Computed values

B3N2P (I-4m2) | LDA | effective mass of electrons 0.41 mₑ
orthorhombic BaCd4Ge2 (Cmmm) | r²SCAN | bulk modulus 53 GPa
orthorhombic La4PdPtAl2 (Pmm2) | GGA-PBEsol | ΔHf -0.61 eV atom⁻¹
amorphous O-Te (33.3 at.% Te, balance O), tantalum on the tellurium site | HSE (remark: this method failed its lab check; a learned potential made the glass; the carrier often lies away from the defect) | SD of the (+1/0) level above EV over sites 0.21 eV | SD of the (0/-1) level above EV over sites 0.19 eV | SD of the (+1/-1) level above EV over sites 0.15 eV
triclinic Y2MoO3(SeO3)3 (P-1), native molybdenum interstitial | r2SCAN with HSE06 band edges | ZPL (e⁻ capture at q = +3) 2.27 eV | lattice relaxation energy for electron capture by the +3 charge state 0.36 eV | ⟨ħω⟩ (e⁻ capture, initial q = +3) 121 meV | classical barrier height Eb for radiationless electron capture at defect charge +3 2.55 eV | free-to-bound emission peak (radiative electron capture, initial q = +3) 1.91 eV
BaAu2 (P6/mmm) | SOGGA11 (remark: doubtful) | Fermi-surface average of vF 6.958 10⁵ m/s
monoclinic KNiTc2O8 (C2/m) | HSE | theoretical energy band gap 0.00 eV
rhombohedral Sc4MgAgIn2 (R-3m) | r²SCAN | plasma frequency 2.44 eV | rms electron group velocity at EF 2.46 ×10⁵ m/s | ρ0 × λ 22.0 ×10⁻¹⁶ Ω m² | smallest principal plasma frequency 2.41 eV | max. plasma freq. 2.48 eV | ρλ product along the best axis 21.6 ×10⁻¹⁶ Ω m²